Simulation summary

r²SCAN+rVV10 run on Cd5TeSe4 (P3m1), silicon interstitial (Si_{i}) finished: relaxation volume Ω_rel of an interstitial silicon atom = 5.6 Å^3, ΔM_tot of the cell on adding one Si atom = 0.00 μ_B